formula & space group & functional & result \\
\hline
WP$_2$O$_7$ & Pa$\bar{3}$ & r2SCAN+U & unit cell volume 570.0 Å³; number of formula units Z 4; volume per atom 14.25 Å³ \\
Sr$_6$IrAu$_2$ & Pnnm & DFT (r2SCAN) & volume of the conventional unit cell 724.7 Å³; number of formula units Z 2 \\
K$_2$CaHfSe$_4$ & P2/m & DFT (r2SCAN) & cell volume V (Z = 1) 222.2 Å³; volume per atom 27.77 Å³ \\
L10 NiCu & P4/mmm & DFT (LDA) & unit-cell volume (Z = 1) 21.03 Å³; volume per atom 10.51 Å³ \\
KLiY2Ge2S6 & P21/m & r2SCAN+rVV10 & volume of the conventional unit cell 556.1 Å³; number of formula units Z 2; volume per atom 23.17 Å³ \\
AgGaSeTe & P3m1 & PET-OMat-S (machine-learned potential) & unit cell volume (Z = 1) 93.48 Å³; volume per atom 23.37 Å³ \\
SnO$_2$ & C222$_1$ & DFT (r2SCAN) & unit cell volume 545.2 Å³; number of atoms in the cell 24; volume per atom 22.71 Å³ \\
BaAcZrNbON$_4$ & P4mm & DFT (r2SCAN) & unit cell volume 143.2 Å³; number of formula units Z 1; volume per atom 15.91 Å³ \\
ClO$_3$F & R3m & r2SCAN+rVV10 & unit cell volume (hexagonal axes) 235.8 Å³; number of atoms in the cell 15; volume per atom 15.72 Å³ \\
Hf$_2$MnIr$_2$NiAl$_2$ & P$\bar{4}$m2 & DFT-PBEsol & volume of the unit cell (8 atoms) 116.3 Å³ \\
HgMnTeO$_6$ & Pna2$_1$ & DFT (r2SCAN) & conventional cell volume 412.9 Å³; number of atoms in the cell 36 \\
PbSnSSe & Pmm2 & WC & volume of the conventional unit cell (Z = 1) 108.1 Å³; volume per atom 27.03 Å³ \\